Computed values

Calculations on Na<sub>2</sub>NiC<sub>2</sub> in P-3m1, no. 164 with r2SCAN yield a total spin moment of 0.00 μB/formula unit.

With r2SCAN+rVV10, we obtain for Tl2NiSiSe4 in I4/mcm a total spin moment of 0.00 μB/formula unit.